Calculated properties

Formula, Symmetry, Case, Theory, Remark, Result, measured
4H-SiC, P63mc, Al on Si's site next to Si on C's site, DFT (r2SCAN), -, charge-state transition level (+/0) referenced to the VBM 0.38 eV; charge-state transition level (0/-) referenced to the VBM 1.11 eV, -
Cr3Ge/AlGaN2(0001) contact, -, -, r2SCAN with HSE06 band edges, this method failed its lab check, n-type SBH 1.18 eV; p-type SBH 3.01 eV, -
Na(110) on HfO2(210) (polar orthorhombic hafnia structure), -, -, r2SCAN+rVV10 with HSE06 band edges, -, n-type SBH 1.43 eV, -
VPdPt, Cmcm, -, DFT (r2SCAN), -, V 3d electron count per atom (filled states) 3.8; mean energy of the filled vanadium 3d states measured from the Fermi level -1.98 eV; Pd 4d electron count per atom (filled states) 9.3; mean energy of the filled palladium 4d states measured from the Fermi level -3.01 eV; Pt 5d electron count per atom (filled states) 8.9; mean energy of the filled platinum 5d states measured from the Fermi level -3.98 eV, -
Rb3La3NpS8, R-3m, -, r2SCAN+rVV10 shifted to the HSE06 gap, -, long-wavelength index of refraction 2.00; electronic contribution to the dielectric constant 4.02; n at 589 nm 2.07; optical birefringence (λ → ∞) 0.128; birefringence Δn at 589 nm 0.148; V_d 22, -
SnGe6C, R3m, -, DFT (r2SCAN), -, ρ 5.569 g/cm3; nearest-neighbor distance averaged over all atoms 2.302 angstrom; lattice constant a 3.901 angstrom; unit-cell parameter c 38.45 angstrom; avg. NN distance at the C site (4 neighbors) 2.261 angstrom, -
GaSbNP, P3m1, -, PET-OMAD-S (machine-learned potential), -, min. optical phonon freq. at Γ (imag. as negative) 28.31 cm-1, -
Er3CuAl3Ge2, P-62m, -, DFT (r2SCAN), -, modulus of rigidity 61 GPa; modulus of elasticity 150 GPa, -
AlVO4, Cmcm, carriers: holes, "full matrix elements in PBEsol, on HSE06's bands", -, hole mobility calculated with full matrix elements 25 cm²/Vs, -
Mo2SeS3, P3m1, "point defect Ni_Mo, Wyck. 1b, frac. coords. 1/3 2/3 0.49", r2SCAN+rVV10 with HSE06 band edges, -, unpaired-electron count n_unp at a net charge of +1 1; unpaired-electron count n_unp at a net charge of 0 2; unpaired-electron count n_unp at a net charge of -1 1, -
CrP3O9, C2/c, -, r2SCAN+U, -, modulus of rigidity 55.4 GPa; modulus of elasticity 133 GPa; Poisson's ratio (μ) 0.20; ρ 3.01 g/cm3; K 72.1 GPa; elastic anisotropy index Aᵁ 0.47, -
hexagonal BN, -, under uniaxial strain of -0.75% in the [1-100] direction, G0W0+BSE, -, E_b (lowest direct exciton) 0.850 eV; lowest dipole-allowed exciton energy 5.795 eV; n_BSE(589 nm) 2.106, "unstrained BN (hexagonal (graphite-like), P63/mmc): refractive index 1.8 (300 K, infrared); unstrained BN (hexagonal, P63/mmc): exciton binding energy 130 meV"
Ru2GeSn (110), P4/mmm, film 4.4 angstroms in thickness, optB88-vdW, -, surface energy per unit area 1.28 J/m2, -
BiNi2BP2O10, P21/m, -, Boltzmann equation in r2SCAN+U, -, "proportion of κ_lat due to intermode phonon tunnelling at 300 K (Boltzmann transport, r²SCAN+U) 12.25 %; average frequency-normalised phonon broadening at 300 K from r2SCAN+U Boltzmann transport calculations 2.26 %", -
Rh2As, Fm-3m, "(111) surface, ending in Rh over As", DFT (r2SCAN), -, surface energy per unit area 1.56 J/m2, -
RhPb2/F-terminated diamond(100) contact, -, -, r2SCAN with HSE06 band edges, this method failed its lab check, n-type SBH 0.91 eV; p-type SBH 4.38 eV, -
MgIr2Ge, P4/mmm, -, DFT (r2SCAN), -, average volume of magnesium atoms by Bader partitioning 4.5 Å3; average volume of iridium atoms by Bader partitioning 19.9 Å3; average volume of germanium atoms by Bader partitioning 12.2 Å3, -
GaN, -, As_N-As_N complex, DFT (r2SCAN), -, minimum energy found with respect to the nearest pair for charge 0 and defect–defect distance 4.5 Å -0.11 eV, -
"film of Bi2O3(010) on BeSe(110), coincidence cell 2", -, -, r2SCAN+rVV10, -, work of separation 0.796 J/m2; shortest distance across the interface 1.49 angstrom; interfacial dipole -1.65 eV, -
PdSn3, Pmmn, biaxially strained by +0.5% in the (001) plane, optB88-vdW, "doubtful: the k-mesh, or the interpolation on it, may be too coarse", electronic DOS in a window of about ±0.2 eV centered on the Fermi energy 0.466 states/eV per atom, -
La2RhAgBi4, P-4m2, -, r2SCAN+rVV10, -, unscreened Drude plasma energy 3.70 eV; smallest principal Drude plasma energy ħω_p 2.13 eV; first (lowest) plasmon energy 12.51 eV; −ε_1/ε_2 at 633 nm 0.03; solar absorptivity of the opaque material 42 %; fraction of daylight transmitted by a 10-nm-thick film 36 %, -
LiLuF4, P2/c, -, DFT-PBEsol, -, enthalpy of formation -3.71 eV atom⁻¹, -
Sc2RuAg3, P4/mmm, -, DFT (r2SCAN), -, absolute value of the nuclear quadrupole coupling constant of ruthenium 53.6 MHz; frequency of the uppermost Ru NQR line 16.1 MHz, -
RbYIn2F6, R3, pressurized to 3 GPa, hybrid DFT (HSE06), -, atomic volume 19.1 Å^3/atom, -
Pd5PbAs, P4/mmm, -, DFT-PBEsol, -, electronic DOS in a window of about ±0.2 eV centered on the Fermi energy 0.449 states/eV per atom, -
InSnBi, Pnma, -, r2SCAN+rVV10, -, enthalpy of formation 0.09 eV atom⁻¹, -
ZrPd5Zn, P4/mmm, -, DFT (r2SCAN), -, unscreened Drude plasma energy 4.32 eV; smallest principal Drude plasma energy ħω_p 4.18 eV; first (lowest) plasmon energy 9.45 eV; solar absorptivity of the opaque material 47 %; fraction of daylight transmitted by a 10-nm-thick film 12 %; bandwidth of hyperbolic dispersion 0.00 eV, -
"a-HfO2-ZrO2-ZnO (25 mol% ZrO2 and 8 mol% ZnO, balance HfO2)", -, -, r2SCAN+rVV10, a learned potential made the glass, isochoric specific heat capacity from harmonic phonons at 500 K 0.366 kJ/(kg K); isochoric specific heat capacity from harmonic phonons at 600 K 0.377 kJ/(kg K), -
MgIn3, I4/mmm, -, DFT (r2SCAN), -, ρ 6.298 g/cm3; nearest-neighbor distance averaged over all atoms 3.205 angstrom; lattice constant a 4.533 angstrom; unit-cell parameter c 9.464 angstrom; avg. NN distance at the Mg site (12 neighbors) 3.253 angstrom, -
LiScP2S6, P-31c, -, r2SCAN+rVV10 shifted to the HSE06 gap, -, long-wavelength index of refraction 2.39; electronic contribution to the dielectric constant 5.72; n at 589 nm 2.52; optical birefringence (λ → ∞) 0.245; birefringence Δn at 589 nm 0.288; V_d 14, -
C9H19B10N, P-1, -, r2SCAN+rVV10, -, C 2p electron count per atom (filled states) 2.8; occupied C 2p band center relative to the valence band maximum -4.49 eV; H 1s electron count per atom (filled states) 0.8; occupied H 1s band center relative to the valence band maximum -4.08 eV; B 2p electron count per atom (filled states) 2.2; occupied B 2p band center relative to the valence band maximum -3.53 eV, -
SrPdIn4, Cmcm, -, DFT (r2SCAN), -, TCR at 300 K 0.34 % per K; resistivity ρ at T = 77 K 4.4 micro-ohm cm; lowest 8 nm nanowire resistivity among the three axes at 300 K 29 micro-ohm cm; current-weighted carrier mean free path ℓ (300 K) 8.9 nm; Drude scattering time τ at 300 K 9.7 fs; electronic thermal conductivity from the Wiedemann–Franz law at 300 K 36 W/(m K), -